DFT results

## Zn5Mo in Cmmm, orthorhombic
r2SCAN results
interband ε2 (0.5 eV): 25
interband ε2 (0.75 eV): 19
interband ε2 (1 eV): 17
interband ε2 (1.25 eV): 21
interband ε2 (1.5 eV): 21
interband ε2 (2 eV): 20